Computed values

## FeZn (Pm-3m)
r²SCAN results
remark: doubtful
unit cell volume: 25.60 Å³
number of atoms in the cell: 2